Computed values

LaPt3Zn2 (space group P6/mmm) | r²SCAN | field gradient Vzz (La): 6.37 ×10²¹ V/m² | field gradient's asymmetry (La): 0.00 | quadrupole coupling size (La): 31.7 MHz | highest NQR line (La): 6.80 MHz | field gradient Vzz (Zn): -6.66 ×10²¹ V/m² | field gradient's asymmetry (Zn): 0.00
Al3Au2NiScZr2 (space group Amm2, #38) | r²SCAN | field gradient Vzz (Sc): -2.50 ×10²¹ V/m² | field gradient's asymmetry (Sc): 0.82 | quadrupole coupling size (Sc): 13.3 MHz | highest NQR line (Sc): 2.65 MHz | field gradient Vzz (Zr): -5.41 ×10²¹ V/m² | field gradient's asymmetry (Zr): 0.91
Pd9ZnSb2 (space group P4/mmm) | r²SCAN | field gradient Vzz (Zn): 0.94 ×10²¹ V/m² | field gradient's asymmetry (Zn): 0.00 | quadrupole coupling size (Zn): 2.78 MHz | highest NQR line (Zn): 0.835 MHz | field gradient Vzz (Sb): 0.62 ×10²¹ V/m² | field gradient's asymmetry (Sb): 0.00
Ca3Ge2In3Ni (space group P-62m, #189) | r²SCAN | field gradient Vzz (Ge): -15.0 ×10²¹ V/m² | field gradient's asymmetry (Ge): 0.00 | quadrupole coupling size (Ge): 71.1 MHz | highest NQR line (Ge): 11.8 MHz